r2SCAN with spin–orbit coupling predicts that mobile holes (h⁺) in tetragonal Pt2SeS (No. 115) (remark: The undoped crystal's own electrons and holes change the coefficient by 10 μV/K or more up to 10¹⁹ per cm³ at 600 K and up to 10²⁰ at 900 K, and the second set's often at heavier doping and lower temperature too. Those values hang on the gap, and on giving electrons and holes the same relaxation time. r2SCAN usually makes a gap too narrow. HSE06 gives these bands a gap of 1.38 eV) has a Seebeck coefficient α for a doping density of 1e+18/cm³ at 600 K of 224 uV/K, a Seebeck coefficient α for a doping density of 1e+19/cm³ at 600 K of 495 uV/K, a Seebeck coefficient α for a doping density of 1e+20/cm³ at 600 K of 330 uV/K and a Seebeck coefficient α for a doping density of 1e+21/cm³ at 600 K of 168 uV/K.
r2SCAN predicts that orthorhombic InAl4Sb5 (No. 44) ((001) in-plane biaxial strain of -1.5%) has a lowest ω_opt(Γ) (< 0 if imaginary) of 43.33 cm-1, a relative permittivity εr (electronic contribution, averaged over directions) of 10.81 and a static refractive index n(0) averaged over directions of 3.289.
r2SCAN+rVV10 gives monoclinic Cu2SiTe3(11-1) surface (No. 9) (terminated by 2 Cu over Te, from the bulk band edges) a conduction band minimum below the vacuum level of 4.30 eV.
r2SCAN+rVV10 gives triclinic Sc(OH)I2·5H2O (No. 2) an electron effective mass along a direction 7° from [1−10] of 6.9 m₀, an electron effective mass along a direction 15° from [11−1] of 17 m₀ and an electron effective mass along a direction 15° from [101] of 18 m₀.
r2SCAN+rVV10 and r2SCAN gives cubic Au3TaTe4 (No. 215) a maximum thickness-shear electromechanical coupling coefficient k² of 1.5 %, a largest effective transverse piezoelectric coefficient of a clamped film of 0.18 C m⁻² and a max. energy harvesting FoM of 0.34 GPa.
r2SCAN gives orthorhombic Ba2MgTeS2(001) surface (No. 62) a specific surface energy of 0.43 J/m².
r2SCAN with HSE06 band edges gives V_Mg in trigonal BaCa2MgSi2O8 (No. 147) a PL FWHM (300 K, electron capture, initial charge -1) of 0.83 eV.
r2SCAN with HSE06 band edges predicts that a film of Lu3Si5 on AlAs(001) (remark: this method failed a lab check: a barrier's change between two contacts on one III–V crystal; this method failed a lab check: a barrier's change between two nitrides or other such compounds on Si or Ge) has an n-SBH of 0.53 eV and a p-SBH of 1.47 eV.
HSE06 predicts that cubic YRhZn4 (No. 216) has a calculated smallest direct gap of 1.13 eV and a calculated band gap with SOC of 0.47 eV.
r2SCAN gives amorphous Al41Si32Ba27 oxynitride with 19% N (remark: a learned potential made the glass) a DC dielectric constant of 10.064.
r2SCAN predicts that orthorhombic La3Zn2Ga3 (No. 63) has a cell volume per atom of 23.8 Å^3/atom.
BLYP gives Au (Fm-3m) an elastic stiffness constant C33 of 110 GPa, an elastic stiffness constant C44 of 7.7 GPa and an elastic stiffness constant C66 of 7.7 GPa. When it is measured, the C44 is 42 GPa (fcc, 298 K).
r2SCAN predicts that trigonal ZnPtPuO6 (No. 163) has a calculated smallest direct gap of 0.86 eV.
r2SCAN+rVV10 predicts that orthorhombic lead(II) oxide (No. 31) has a bandgap pressure coefficient αP of -66.9 meV/GPa, a calculated hydrostatic deformation potential of the gap (dE_g/dlnV) of 1.66 eV, a calculated slope of the minimum direct gap vs. ln(V/V0) of 3.19 eV and a bulk modulus under hydrostatic loading of 24.8 GPa. In the lab, PbO (massicot (β-PbO), Pbcm) shows a bulk modulus of 23 GPa (298 K, isothermal).
HSE06 gives ZnFeO2 (Pmmm) (remark: doubtful) a calculated energy band gap of 1.15 eV.
r2SCAN gives orthorhombic YRhIn2 (No. 63) a wavelength of the reflectance dip of 530 nm and a reflectivity at the bottom of the spectral dip of 46 %.
r2SCAN predicts that Ba3Ca2 (R3c) has an E_coh of 1.99 eV/atom and a crystal density of 2.81 g/cm3.
r2SCAN gives monoclinic NbCuGa (No. 11) an ε1 at 633 nm of 5.0 and an imaginary relative permittivity (2nk) at 633 nm of 22.
r2SCAN+U, at the ground state's structure predicts that Cs2KYH6 (Fm-3m) has a predicted Ce³⁺ 5d level position below the host CBM of 0.88 eV.
r2SCAN with spin–orbit coupling gives tetragonal TiFe4Si3 (No. 123) (remark: The undoped crystal's own electrons and holes change the coefficient by 10 μV/K or more up to 10¹⁹ per cm³ at 300 K, up to 10²⁰ at 600 K and up to 10²⁰ at 900 K, and the second set's often at heavier doping and lower temperature too. Those values hang on the gap, and on giving electrons and holes the same relaxation time. HSE06 gives these bands a gap of 1.10 eV) an electrical conductivity per relaxation time σ/τ of the undoped material at 300 K of 0.36 ×10¹⁸ per Ω m s, an electrical conductivity per relaxation time σ/τ of the undoped material at 600 K of 4.4 ×10¹⁸ per Ω m s and an electrical conductivity per relaxation time σ/τ of the undoped material at 900 K of 13 ×10¹⁸ per Ω m s.
HSE06 gives monoclinic C8H5F (No. 14) a calculated energy band gap of 4.51 eV.
rVV10 predicts that monoclinic InNF (No. 12) has a cell volume per atom of 20.8 Å^3/atom.
r2SCANh gives SrCaS2 (P4/mmm) (+1.5% biaxial strain in the (001) plane) a calculated energy band gap of 3.49 eV.
r2SCAN predicts that the Ta 4f core level of AlTa3N4 (Pm-3m) (reference: tantalum, in space group 229) has a binding energy with respect to EF of 23.81 eV, a core-level binding energy shift of 2.21 eV, an initial-state contribution to the core-level shift of 2.42 eV and a final-state part of the XPS binding energy shift of -0.21 eV.